RhCu3Al3 (space group R3m) by MACE-MPA-0 (machine-learned potential) -> formation enthalpy -0.16 eV atom⁻¹
Sc2SbS (space group R3m) by DFT (r2SCAN) -> formation enthalpy -1.43 eV atom⁻¹
La5Si3P (space group P6_3/mcm) by DFT (r2SCAN) -> formation enthalpy -0.90 eV atom⁻¹
Ba3Sn3Bi4 (space group Pm) by DFT (r2SCAN) -> formation enthalpy -0.67 eV atom⁻¹
SrPd2Ge (space group R-3m) by DFT (r2SCAN) -> formation enthalpy -0.69 eV atom⁻¹
Sr3Ga2Sn4 (space group C2/m) by DFT (r2SCAN) -> formation enthalpy -0.58 eV atom⁻¹
In2Ga2Al3Sb7 (space group R3m) by DFT (r2SCAN) -> formation enthalpy -0.23 eV atom⁻¹
SrScGa (space group P4/nmm) by DFT (r2SCAN) -> formation enthalpy -0.39 eV atom⁻¹
Sc3SnC2 (space group P6_3/mmc) by DFT (PBEsol) -> formation enthalpy -0.60 eV atom⁻¹
Zr4SiGe7 (space group Cm) by PET-MAD-S 1.6 (machine-learned potential) -> formation enthalpy -0.63 eV atom⁻¹
W2RhAg (space group P4/mmm) by DFT (PBEsol) -> formation enthalpy 0.34 eV atom⁻¹
CuTiTeO5 (space group Pmma) by r2SCAN+rVV10 -> formation enthalpy -1.78 eV atom⁻¹
tetragonal yttrium orthoniobate (space group I4_1/a) by hybrid DFT (HSE06) -> formation enthalpy -3.31 eV atom⁻¹
TaW2ReB2 (space group Fmm2) by DFT (r2SCAN) -> formation enthalpy -0.37 eV atom⁻¹
In3AlGa2P5Bi (space group Cm) by hybrid DFT (HSE06) -> formation enthalpy -0.33 eV atom⁻¹
AuRhTe2 (space group R-3m) by DFT (r2SCAN) -> formation enthalpy -0.27 eV atom⁻¹
CaScCH (space group P6_3mc) by DFT (r2SCAN) -> formation enthalpy -0.46 eV atom⁻¹
CaMgS2 (space group P4/mmm) by mBEEF -> formation enthalpy -1.90 eV atom⁻¹
Sc2SbAsO6 (space group R3m) by r2SCAN+D3(BJ) -> formation enthalpy -2.58 eV atom⁻¹
TiNb4Ir5 (space group P4/mmm) by DFT (r2SCAN) -> formation enthalpy -0.67 eV atom⁻¹
Cs3PO3S (space group P21/m) by DFT (r2SCAN) -> formation enthalpy -2.11 eV atom⁻¹
MgV1.5Al0.5O4 (space group I41/a), random alloy by r2SCAN+U -> formation enthalpy -2.85 eV atom⁻¹
LaCl3 (lanthanum trichloride) (space group P6_3/mmc) by hybrid DFT (HSE06) -> formation enthalpy -2.45 eV atom⁻¹ [experiment: LaCl3 (P63/m): formation enthalpy = -1072.2 kJ/mol (298 K)]
rock-salt caesium hydride (space group Fm-3m) by BEEF-vdW, with its ensemble's spread -> formation enthalpy -0.22 eV atom⁻¹ [experiment: formation enthalpy = -54.2 kJ/mol (rock-salt, 298 K)]